Computed values

As₂S₃ (P6₃cm, No. 185) / HSE06 / calculated least direct gap 2.82 eV; vs experimental value: As2S3 (phase not stated): smallest direct gap = 2.9 eV (single crystal, 10 K, strong direct-transition edge, optical absorption)